RbCdSbBr5Cl in P1 | PET-OMat-S+D3(BJ) (machine-learned potential) | transverse wave speed c_T in a polycrystalline solid: 1.078 km s⁻¹ | θ_D^el: 109.2 K
MgZn3Ge4As8 in P1 | PET-OMat-S (machine-learned potential) | transverse wave speed c_T in a polycrystalline solid: 2.610 km s⁻¹ | θ_D^el: 299.0 K